Calculations on tetragonal MgNi4Si3Y2 [P-4m2, tetragonal] (under biaxial strain of +1.5% in the (110) plane) with PBEsol+SOC yield a density of states within about 0.2 eV of the Fermi energy of 0.682 states/eV per atom.
Calculations on Zr2Co2Ag [P4/mbm] with DFT (LDA) yield a density of states within about 0.2 eV of the Fermi energy of 0.910 states/eV per atom.
With DFT (r2SCAN), we obtain for tetragonal As4CuZr2 [P-4m2, tetragonal] (under biaxial strain of -1.5% in the (001) plane) a density of states within about 0.2 eV of the Fermi energy of 0.204 states/eV per atom, a strain energy of 5.011 meV/atom and a mean in-plane normal stress in the tension-positive convention of -2.870 GPa.
With DFT-PBEsol, we obtain for tetragonal CGe2 [I-4m2, tetragonal] a density of states within about 0.2 eV of the Fermi energy of 0.064 states/eV per atom.